First-principles data

Task: estimate the DFT-r2SCAN result for LiSmCu2P2 [P-3m1].
Answer: Sm 5d orbital occupancy per atom 2.3, Cu 3d orbital occupancy per atom 9.7, barycentre of the filled part of the Cu 3d band referenced to the Fermi energy -3.65 eV, P 3p orbital occupancy per atom 4.2 and barycentre of the filled part of the P 3p band referenced to the Fermi energy -3.90 eV

Task: estimate the DFT-r2SCAN result for Ba3In2GeSi [Imm2].
Answer: Ba 5p orbital occupancy per atom 6.0, barycentre of the filled part of the Ba 5p band referenced to the Fermi energy -14.02 eV, In 5s orbital occupancy per atom 1.2, barycentre of the filled part of the In 5s band referenced to the Fermi energy -5.76 eV, In 5p orbital occupancy per atom 2.5 and barycentre of the filled part of the In 5p band referenced to the Fermi energy -2.44 eV

Q: What does DFT-r2SCAN give for LaPtAl2Ge [I4mm]?
A: The Al 3p orbital occupancy per atom is 2.0, the barycentre of the filled part of the Al 3p band referenced to the Fermi energy is -3.67 eV, the Ge 4s orbital occupancy per atom is 1.3, the barycentre of the filled part of the Ge 4s band referenced to the Fermi energy is -8.82 eV, the Ge 4p orbital occupancy per atom is 2.9 and the barycentre of the filled part of the Ge 4p band referenced to the Fermi energy is -3.08 eV.

Q: What does r2SCAN+rVV10 give for SnHF3 [P21/c]?
A: The Sn 5s orbital occupancy per atom is 1.7, the occupied Sn 5s band centre relative to the VBM is -3.19 eV, the Sn 5p orbital occupancy per atom is 0.8, the occupied Sn 5p band centre relative to the VBM is -3.47 eV, the H 1s orbital occupancy per atom is 0.3 and the occupied H 1s band centre relative to the VBM is -7.84 eV.